First-principles data

DFT (PBEsol) gives 413 MAX phase AlN₃Ti₄ a phonon-limited electrical resistivity at 300 K in the lowest-resistivity direction of 40.69 μΩ·cm, a ratio of the largest to the smallest principal resistivity of 1.08, a phonon contribution to the electrical resistivity at 77 K (Ziman formula) of 2.35 μΩ·cm, a temperature coefficient of the phonon-limited resistivity at 300 K of 0.470 % per K, a Drude scattering time τ at 300 K of 43.8 fs and a plasma frequency (PBEsol) of 1.62 eV.
a dielectric-dependent hybrid+SOC gives the KTaₓNb₁₋ₓO₃ (x = 0.5)/SrHfₓTi₁₋ₓO₃ (x = 0.25) heterojunction, pseudomorphic on SrHf₀.₂₅Ti₀.₇₅O₃(001) (remark: this method failed a lab check: barrier for electrons) a CBM of SrHf₀.₂₅Ti₀.₇₅O₃ relative to KTa₀.₅Nb₀.₅O₃ of 0.468 eV.
HSE06 hybrid DFT predicts that Bi3ZnGe3As5O24 [P3] has a theoretical smallest direct gap of 4.16 eV, a mass per unit volume of 6.77 g/cc and an energy above the convex hull of competing phases of 20 meV per atom.
AM05 predicts that La₂Zn [C2/c] (on the lattice of MgLa2) has a DOS within ~0.2 eV of EF of 1.286 states/eV per atom.
r²SCAN+SOC gives CB electrons in O₂STm₂ [P3̄m1] a max. power factor/τ (Seebeck magnitude ≥ 100 μV/K, T = 300 K) of 7.2 ×10¹⁰ W/(m K² s).
r2SCAN meta-GGA predicts that Au₆MgPt [I4/mmm] has a K0 of 148 GPa.
r2SCAN meta-GGA gives AgCd₂F₈Tl [Pmmm] a C_abs/V of a small sphere in water (400–700 nm) of 0.88 μm²/μm³ and a C_abs/V of a small sphere in water (700–1350 nm) of 1.1 μm²/μm³.
LAK predicts that Al3PAs2 [P63mc] has an average electron effective mass of 0.35 m₀.
DFT (PBEsol) predicts that the (100) surface of A15 Ti3Ir [Pm-3n] has a workfunction of 3.9 eV.
HSE06+D3 predicts that ClGeH₃ [Cmc2₁] (-2% biaxial strain in the (001) plane) has a cell parameter a of 7.088 Å, a b-axis length of 5.484 Å, a c lattice constant of 8.514 Å, a mass per unit volume of 2.230 g/cc, an average nearest-neighbor distance of 1.651 Å and a min. H–1NN distance of 1.514 Å.
r2SCAN meta-GGA predicts that Mg₂Ni₉Sc [R3̄m] has an elastic stiffness constant C11 of 262 GPa, an elastic stiffness constant C12 of 112 GPa, an elastic stiffness constant C13 of 90.5 GPa, an elastic stiffness constant C33 of 287 GPa, an elastic stiffness constant C44 of 66.2 GPa and an elastic stiffness constant C14 of 11.3 GPa.
PET-OMat-S (machine-learned potential) gives AsPTa₂ [Imm2] (Imm2 order with 50% unlike pairs) an energy difference ΔE with respect to the Imm2 arrangement having 17% dissimilar-atom pairs of -2.826 meV per atom.
HSE06+D3 gives ZrPt2S6 [C2/m] an average volume per atom of 20 Å^3/atom.
r2SCAN meta-GGA predicts that Sc4PdCuGa2 [R-3m] has an interband ε2 at 3 eV of 10 and an interband ε2 at 5 eV of 12.
HISS gives PtScZn [Cmcm] a DOS within ~0.4 eV of EF of 0.366 states/eV per atom.
r²SCAN+rVV10 shifted to the HSE06 gap gives CsAlGeSe3 [Cmcm] an a-axis refractive index at 589 nm of 2.94, an index of refraction along b at a wavelength of 589 nm of 2.67 and a refractive index nc at 589 nm of 3.33.